First-principles data

| Compound | Symmetry | Case | Theory | Result |
|---|---|---|---|---|
| Zr5TaGe4 | P4/m | +2% biaxial strain in the (001) plane, other dimensions held | GAM | theoretical band gap 0.00 eV |
| LaAg3(CN)6·3H2O | P63/mcm | - | r2SCAN+rVV10 | energy above hull 321 meV/atom; cohesive energy 4.82 eV/atom; density 3.25 g/cm³ |
| P2₁3 RuSi(100) on a Fddd RuAl₂(111) substrate | - | - | r2SCAN+rVV10 | work of separation 3.51 J/m²; shortest distance across 2.37 Å; interface dipole 0.462 eV |
| triclinic NiAu₂(CN)₈·8H₂O | P1̄ | - | r2SCAN+rVV10 | electron mass (at 16° from [1−11]) 1.3 m_e; electron mass (at 21° from [111]) 2.2 m_e; electron mass (at 21° from [10−1]) 5.7 m_e |